When Nb2AlW12 [I4/m] is calculated with DFT (PBEsol), the transverse speed of sound in a polycrystal is 2.706 km/s and the elastic Debye temperature is 358.9 K. When Al2GeSe [I-42d] is calculated with r²SCAN+D3(BJ), the mean electron effective mass is 0.33 m_e. We ran HSE06 + spin-orbit coupling on holes in the valence band of NaHg2O2I [P6222] and found that its highest power factor over relaxation time (300 K) is 17 ×10¹⁰ W/(m K² s), its highest power factor over relaxation time (600 K) is 28 ×10¹⁰ W/(m K² s) and its highest power factor over relaxation time (900 K) is 39 ×10¹⁰ W/(m K² s). When ZrBi [Cmcm] is calculated with r2SCAN meta-GGA, the colour CIELAB (L*) is 76, the colour CIELAB (a*) is 1, the colour CIELAB (b*) is 4 and the colour CIELAB (C*) is 4.